| Crystal | Symmetry | Functional | Result |
|---|---|---|---|
| ordered Mg0.5Zn0.5Te | P-4m2, No. 115 | PET-OMat-S+D3(BJ) (machine-learned potential) | volume of the unit cell (4 atoms) 122.4 Å³ |
| Cs2PbSnBr6 | P4/m, No. 83 | PET-OMat-S+D3(BJ) (machine-learned potential) | unit cell volume 394.8 Å³; number of atoms in the cell 10 |
| IrCoGeSi | P2_1, No. 4 | PBE | volume of the unit cell 104.5 Å³; number of atoms in the cell 8 |
| Sr2Bi2O5 | P2_1/c, No. 14 | r²SCAN | cell volume V (Z = 2) 308.9 Å³ |